Crystal	Space group	System	Method	Remark	Result
MoSn3S6Se2	C2/m	-	PET-OMat-S (machine-learned potential)	-	shear modulus (Hill average) 21.26 GPa; Young's modulus (Hill average) 52.19 GPa; Poisson's ratio (Hill average) 0.227; longitudinal speed of sound in a polycrystal 3.695 km/s; transverse speed of sound in a polycrystal 2.196 km/s; elastic Debye temperature 247.0 K
Co3 Cr4 O24 P6	P-1, triclinic	at 300 K	r²SCAN+U	-	frequency below which heat is carried (50%) 72 cm-1; frequency below which heat is carried (90%) 193 cm-1
Cr3 Cu1 O16 P4	Pm, monoclinic	-	r²SCAN+U	-	magnetisation 0.40 T
1:2 ordered perovskite barium magnesium tantalate	-	tantalum-site titanium	r²SCAN with HSE06 band edges	-	unpaired electrons (charge +1) 0.00; unpaired electrons (charge 0) 1; unpaired electrons (charge -1) 0.00
TiSi2O6	C2/c	Al on Ti's site	r²SCAN with HSE06 band edges	-	transition level above valence band (+1/0) 0.45 eV; transition level below conduction band (+1/0) 4.77 eV; transition level above valence band (0/-1) 1.42 eV; transition level below conduction band (0/-1) 3.80 eV
Ba2Au3SnSb4 (barium gold tin antimonide)	P-4m2, tetragonal	-	r²SCAN+rVV10	-	nearest neighbours (Au–Sb) 2.74 Å; nearest neighbours (Sn–Sb) 2.90 Å; nearest neighbours (Ba–Sb) 3.65 Å
Li3Y2PuTe6	C2/m	-	r²SCAN+rVV10	-	electrons per atom (filled shells, Te 5p) 4.7; band centre from the valence band top (filled shells, Te 5p) -2.12 eV
Al3O3N	R-3m	-	GW (G0W0@r²SCAN)	-	calculated band gap 7.1 eV
Na2CdSnS4 (sodium cadmium tin sulfide)	I-4, tetragonal	+3.38% shear strain between [110] and [001]	DFT-r2SCAN	-	mean distance to the nearest neighbour 2.512 Å; shortest distance from Na to its first shell of neighbours 2.724 Å; longest distance from Na to its first shell of neighbours 2.838 Å
LiCu2BP2O8(OH)2	C2/c	-	r²SCAN+U	-	nearest neighbours (H–O) 0.97 Å; nearest neighbours (B–O) 1.47 Å; nearest neighbours (P–O) 1.52 Å; nearest neighbours (Cu–O) 1.94 Å; nearest neighbours (Li–O) 2.06 Å
MnTiTe3	R-3	-	r²SCAN+rVV10	-	nearest neighbours (Ti–Te) 2.75 Å; nearest neighbours (Mn–Te) 2.79 Å
Ag(111)/Sr-terminated SrZrO3(010)	-	-	r²SCAN+rVV10	this method failed a lab check: a work of adhesion's change between two substrates	work of separation 0.71 J/m²; work of adhesion (at most twice the metal's surface energy) 0.71 J/m²; contact angle 115 degrees